Within PET-OMAD-S+D3(BJ) (machine-learned potential), CaNaAuGeS4 [C2] is found to have a conventional cell volume of 343.6 Å³, a number of formula units Z of 2 and a volume per atom of 21.47 Å³.
ScAsS3 [Pnma] was studied in r2SCAN+rVV10, where its unit cell volume (20 atoms) equals 446.4 Å³ and its volume per atom equals 22.32 Å³.
Within PBE+D3(BJ), AlBNAs [P-6m2] is found to have a cell volume of 59.66 Å³ and a number of formula units Z of 1.
Within DFT-LDA, Li2Au [I4/mcm] is found to have a cell volume of 200.3 Å³ and a number of atoms in the cell of 12.
InCu3S3 [R-3] was studied in MACE-MPA-0 (machine-learned potential), where its volume of the conventional unit cell (hexagonal axes, 42 atoms) equals 761.7 Å³.
BaMnI4 [I41/amd] was studied in r2SCAN+U, where its unit-cell volume equals 1173 Å³ and its number of atoms in the cell equals 24.
ruthenium tetraoxide [C2/c] was studied in r2SCAN+D3(BJ), where its unit-cell volume (20 atoms) equals 291.0 Å³.
BaLaZn2In2 [P-3m1] was studied in BLYP, where its volume of the conventional unit cell equals 185.3 Å³ and its number of atoms in the cell equals 6.
PbCr5Se8 [C2/m] was studied in r2SCAN meta-GGA, where its conventional cell volume (Z = 2) equals 612.6 Å³ and its volume per atom equals 21.88 Å³.
Within HSE06 hybrid DFT, lead zirconate titanate 50/50 [P4mm] is found to have a conventional cell volume (10 atoms) of 138.0 Å³.
Ti5Te4 [I4/m] was studied in PET-OMat-S (machine-learned potential), where its cell volume V equals 392.6 Å³ and its number of formula units Z equals 2.
Within PET-OMat-S (machine-learned potential), AlIn3P4 [Cm] is found to have a volume of the conventional unit cell of 398.3 Å³ and a number of formula units Z of 2.
BeCdO2 [I-42d] was studied in r2SCAN meta-GGA, where its cell volume V equals 165.7 Å³, its number of formula units Z equals 4 and its volume per atom equals 10.35 Å³.
Nb5Co3 [Im-3m] was studied in DFT (PBEsol), where its unit-cell volume (Z = 2) equals 237.9 Å³ and its volume per atom equals 14.87 Å³.
Within r2SCAN meta-GGA, RhAuIn4 [P4/mmm] is found to have a conventional cell volume (6 atoms) of 133.7 Å³.
Within r2SCAN meta-GGA, Sc2WC2 [C2/c] is found to have a cell volume V (Z = 4) of 279.8 Å³.